| Crystal | Symmetry | Case | Theory | Remark | Result | experimental value |
|---|---|---|---|---|---|---|
| SiTaTi | #69 | - | r²SCAN | - | ρ 9.04 g/cc; formation energy with respect to competing phases -11 meV atom⁻¹; energy of cohesion 6.46 eV/atom; Fermi-level density of states 0.59 per eV per atom | - |
| NOF3 | R3m | - | r2SCAN+rVV10 | - | ρ 2.09 g/cc; formation energy with respect to competing phases 14 meV atom⁻¹; energy of cohesion 2.65 eV/atom | - |
| Al2N4OSiW | #156 | - | r²SCAN | - | ρ 5.92 g/cc; formation energy with respect to competing phases 63 meV atom⁻¹; energy of cohesion 6.18 eV/atom | - |
| lithium dysprosium double tungstate | #13 | - | r2SCAN+rVV10 | - | ρ 7.74 g/cc; formation energy with respect to competing phases -21 meV atom⁻¹ | - |
| F32Ge7W | #160 | - | optB86b-vdW | - | ρ 3.40 g/cc; formation energy with respect to competing phases 96 meV atom⁻¹ | - |
| a-Ta0.68Hf0.18Y0.14O2.27 | - | - | r2SCAN+rVV10 | a learned potential made the glass | mass density 7.66 g/cc | - |
| magnesium fluoride | #162 | treated as non-magnetic | r2SCAN+rVV10 | - | ρ 3.27 g/cc; energy of cohesion 5.03 eV/atom | MgF2 (P42/mnm): cohesive energy = 5.08 eV per atom; MgF2 (sellaite, P42/mnm): density = 3.15 g/cm³ (298 K) |
| Hf2In | #194 | - | r²SCAN | - | ρ 11.55 g/cc; formation energy with respect to competing phases 70 meV atom⁻¹; energy of cohesion 5.19 eV/atom; Fermi-level density of states 0.67 per eV per atom | - |